Calculated properties

Task: estimate the hybrid DFT (HSE06) result for CaIrO$_3$ (space group No. 148).
Answer: sizes of the largest moments within atomic spheres (Ir) 0.47 μB and sizes of the largest moments within atomic spheres (O) 0.11 μB

Q: What does hybrid DFT (HSE06) give for TlWF$_6$ (space group No. 2)?
A: The sizes of the largest moments within atomic spheres (W) is 0.44 μB.